DFT results

formula & space group & case & method & result \\
\hline
Ba4SbAsCl2 & P2/m & - & r2SCAN+rVV10 & magnitude of the As quadrupole coupling constant 29.2 MHz; position of the highest-frequency peak in the arsenic NQR spectrum 14.7 MHz \\
In$_{3}$Ga$_{4}$PAs$_{6}$ & #160 & - & DFT-PBEsol & ΔH$_{f}$ -0.23 eV atom⁻¹ \\
K$_{2}$(HF)$_{4}$(HF$_{2}$)F & #14 & - & DFT-r2SCAN & averaged K self-IFC 44 N/m; averaged H self-IFC 169 N/m; averaged F self-IFC 183 N/m \\
RuMo$_{2}$Se$_{4}$ & #2 & 99Ru Mössbauer spectroscopy & DFT-r2SCAN & Ru isomer shift relative to Ru metal -0.37 mm/s; Ru Mössbauer quadrupole coupling constant e²qQ 0.31 mm/s; Ru-site V$_{zz}$ 3.96 ×10²¹ V/m²; EFG asymmetry parameter η at the Ru site 0.93 \\